DFT results

- monoclinic thallium barium neptunium oxide (TlBa₂NpO₆) (space group C2/m): r²SCAN gap to the next-higher conduction band 0.73 eV, effective mass of holes 2.4 m_e, hole DOS effective mass 4.1 m_e, VB effective density of states at room temperature 2.1e+20 per cm³, energy separation ΔE to the next valence band 0.77 eV